Computed values

- PtAu7 [Fm-3m]: r2SCAN calculated band gap with spin-orbit coupling 0.00 eV
- GaNpO [Pmmn]: r2SCAN calculated band gap with spin-orbit coupling 0.00 eV
- Zn0.75Cd0.25Te [P63mc], chemically disordered alloy: HSE06 calculated band gap with spin-orbit coupling 1.83 eV, calculated gap bowing 0.33 eV
- Bi3AsTe2 [C2/c]: HSE06 calculated band gap with spin-orbit coupling 0.00 eV
- Mg4Ta3NbN8 [R-3m]: r2SCAN calculated band gap with spin-orbit coupling 0.00 eV
- CuAlTe1.792Se0.208 [I-42d], random alloy: HSE06 calculated band gap with spin-orbit coupling 2.00 eV, calculated gap bowing 1.51 eV
- Tl5Te3 [I4/mcm]: HSE06 calculated band gap with spin-orbit coupling 0.00 eV [experiment: band gap 0 eV (body-centered tetragonal, a metal, no gap)]
- Pt2Te4Cl [R-3m]: r²SCAN+rVV10 calculated band gap with spin-orbit coupling 0.00 eV
- Sr2Au7Ga [P-4m2]: r2SCAN calculated band gap with spin-orbit coupling 0.00 eV
- CrFe2Pt9 [P4/mmm]: r2SCAN calculated band gap with spin-orbit coupling 0.00 eV
- Sr6Au3N [P21/c]: HSE06 calculated band gap with spin-orbit coupling 0.00 eV
- Ba2CuAuAs2 [P-6m2]: HSE06 calculated band gap with spin-orbit coupling 0.00 eV
- Na4YSc3Se8 [R-3m]: HSE06 calculated band gap with spin-orbit coupling 2.15 eV
- Y3Mg3PdAu2 [P-62m]: r2SCAN calculated band gap with spin-orbit coupling 0.00 eV
- MnNi6Ir [P4/mmm]: r2SCAN calculated band gap with spin-orbit coupling 0.00 eV
- Zr2As2TeSe [Imm2]: r2SCAN calculated band gap with spin-orbit coupling 0.00 eV